Q: What does r2SCAN+rVV10 give for BaIn2Te4 [Cccm, #66] (600 K)?
A: The median heat-carrier MFP is 15 nm, the median group speed of heat-conducting phonon modes is 1.4 km s⁻¹ and the median τph (heat carriers) is 10 ps.

Q: What does r2SCAN+U shifted to the HSE06 gap give for Tl4PaU3O12 [Im-3m, #229]?
A: The refractive index n (λ → ∞) is 2.27, the electronic dielectric constant is 5.17, the refractive index at a wavelength of 589 nm is 2.34, the reciprocal dispersive power is 25, the lowest photon energy with direct absorption coefficient α_dir ≥ 1 μm⁻¹ is 3.84 eV and the calculated energy difference ΔE (absorption onset minus band gap) is 0.17 eV.

Q: What does r2SCAN give for Ba8AuZn2 [C2/m, #12]?
A: The d(log moment)/d(log volume) is 0.28.

Q: What does r2SCAN give for CdGaAlSnP4 [I-4]?
A: The shear modulus is 42 GPa and the elastic modulus (E) is 107 GPa.

Q: What does r2SCAN+U+rVV10 give for NH4VO(PO4)·H2O [P2_1, #4]?
A: The stiffness coefficient c11 is 106 GPa, the stiffness coefficient c12 is 21.5 GPa, the stiffness coefficient c13 is 13.0 GPa, the stiffness coefficient c22 is 94.3 GPa, the stiffness coefficient c23 is 16.5 GPa and the stiffness coefficient c33 is 9.0 GPa.

Task: estimate the r2SCAN result for a (001) slab of La3Co2Sn7 [Cmmm, #65] (La2Sn3 termination above LaCo2Sn4).
Answer: work function φ 3.53 eV

Task: estimate the r2SCAN+rVV10 result for Y8As3Se4 [C2/m, #12].
Answer: number of electrons in occupied 4d states per Y atom 2.1, number of electrons in occupied 4s states per As atom 1.5, normalized first moment of the occupied As 4s projected density of states about EF -11.40 eV, number of electrons in occupied 4p states per As atom 3.9, normalized first moment of the occupied As 4p projected density of states about EF -3.27 eV and number of electrons in occupied 4p states per Se atom 4.6

Task: estimate the r2SCAN result for LaMg3Ge2 [C2/m, #12].
Answer: electronic density of states at the Fermi level N(EF) 0.41 per eV per atom

Q: What does HSE06 give for CuMoFe2Pt4 [P4/mmm, #123] (biaxial ε∥ = +1.5%, (001) plane)?
A: The magnetic moment per atom is 0.95 μB/atom.

Q: What does r2SCAN give for Zr2AuN [Cmcm, #63]?
A: The reflectance at 450 nm is 45 %, the reflectance at 550 nm is 56 %, the reflectance at 633 nm is 57 % and the reflectance at 650 nm is 57 %.

Task: estimate the r2SCAN result for Ca2Pd4As3 [I-4m2, #119].
Answer: absorptive part of the interband relative permittivity at 0.5 eV 31, absorptive part of the interband relative permittivity at 0.75 eV 28, absorptive part of the interband relative permittivity at 1 eV 27, absorptive part of the interband relative permittivity at 1.25 eV 18, absorptive part of the interband relative permittivity at 1.5 eV 16 and absorptive part of the interband relative permittivity at 2 eV 13

Task: estimate the HSE06 result for a gallium–vacancy defect pair (Ga_Sn–V_O) in tetragonal SnO.
Answer: metastable ε(+/0) − Ev 0.61 eV, metastable Ec − ε(+/0) 0.00 eV, metastable ε(0/-) − Ev 0.47 eV and metastable Ec − ε(0/-) 0.14 eV

Q: What does r2SCAN+rVV10 give for a-Se-Te-Ge (45 at.% Te and 6 at.% Ge, balance Se) (remark: a learned potential made the glass)?
A: The cv (harmonic, 500 K) is 0.245 J g⁻¹ K⁻¹ and the cv (harmonic, 600 K) is 0.246 J g⁻¹ K⁻¹.

Task: estimate the r2SCAN+rVV10 result for a (10-10) slab of MgWN2 [P6_3/mmc, #194].
Answer: surface energy γ 3.08 J/m^2

Task: estimate the HSE06 result for RaFeCl4 [I4_122, #98].
Answer: calculated min. direct gap 3.72 eV and calculated fundamental gap including spin–orbit effects 3.64 eV

Task: estimate the r2SCAN+rVV10 result for Tl2PrSmS4 [P2/m].
Answer: average Bader volume of Tl 30.3 Å³, average Bader volume of Pr 19.8 Å³, average Bader volume of Sm 18.0 Å³ and average Bader volume of S 30.4 Å³

Task: estimate the r2SCAN+rVV10 result for Ca3ZnP [Pnma, #62].
Answer: electron m* (∥ b) 0.23 mₑ, electron mass parallel to the a-axis 2.7 mₑ and electron effective mass along c 2.7 mₑ

Task: estimate the r2SCAN result for Sc4CuAu2Zn [R-3m, #166].
Answer: stiffness coefficient c11 172 GPa, stiffness coefficient c12 76.1 GPa, stiffness coefficient c13 62.8 GPa, stiffness coefficient c33 185 GPa, stiffness coefficient c44 39.6 GPa and stiffness coefficient c14 -14.0 GPa

Q: What does r2SCAN give for SrAgIn5 [P4/mmm, #123]?
A: The worst-axis resistivity scaling figure of merit ρ0 × λ is 16.5 ×10⁻¹⁶ Ω m².

Q: What does SevenNet-0 (machine-learned potential) give for Pd2CoNiSb8 [P-1, #2] (biaxial ε∥ = +1.5%, (001) plane)?
A: The E_strained − E_unstrained is 2.498 meV per atom and the mean in-plane stress σ∥ (positive = tensile) is 1.215 GPa.

Q: What does r2SCAN give for Fe3CoIn [Cm, #8]?
A: The calculated energy band gap is 0.00 eV.

Q: What does r2SCAN give for Ba5In3Ga2Sn [P-6m2, #187]?
A: The N(EF) including spin-orbit coupling is 0.29 per eV per atom.

Q: What does BEEF-vdW give for GaBr3 [P21/c]?
A: The E_form is -0.85 eV atom⁻¹.
Experiment gives GaBr3 (phase not stated) a formation enthalpy of -92.4 kcal/mol (298 K).

Task: estimate the PBEsol+D3(BJ) result for a (110) slab of La8AuZn2 [C2/m, #12] (thickness t = 10.0 Å).
Answer: work function φ 2.87 eV

Q: What does r2SCAN give for LuNbGe [Pnma, #62] (remark: the magnetic order is undecided)?
A: The maximum local magnetic moment is 0.14 Bohr magnetons, the Js is 0.11 T, the absolute DOS spin polarization at EF is 19 % and the energy advantage of parallel spin alignment over the best alternative arrangement is 3.4 meV per magnetic atom.

Q: What does r2SCAN give for shimazakiite-4O (Ca2B2O5)?
A: The εs is 7.4.

Task: estimate the r2SCAN result for Ba3Ga2SnO8 [P-3m1].
Answer: E_form -2.47 eV atom⁻¹

Task: estimate the HISS result for Cd4Se3Te [R-3m, #166].
Answer: volume 24.0 Å³/atom

Task: estimate the r2SCAN+U+rVV10 result for (NH3OH)2TiF6·2H2O [P2_1/c, #14].
Answer: B/G ratio 2.62, longitudinal sound velocity vL 4.59 km s⁻¹, shear wave velocity 2.31 km s⁻¹, mean sound velocity vm 2.59 km s⁻¹, Debye temperature 382 K and minimum lattice thermal conductivity 1.3 W/m-K

Task: estimate the r2SCAN result for Li4Hf2Si3O12 [R-3c, #167].
Answer: volume 11.8 Å³/atom

Task: estimate the r2SCAN result for Sc2BC2 [I4/mmm, #139].
Answer: scandium 3d density of states at the Fermi energy per eV per scandium atom 0.55, boron 2p density of states at the Fermi energy per eV per boron atom 0.29 and carbon 2p density of states at the Fermi energy per eV per carbon atom 0.13

Task: estimate the r2SCAN result for VMo2Mn5B2 [P4/mbm, #127].
Answer: average Bader volume of V 10.4 Å³, average Bader volume of Mo 14.6 Å³, average Bader volume of Mn 11.0 Å³ and average Bader volume of B 9.1 Å³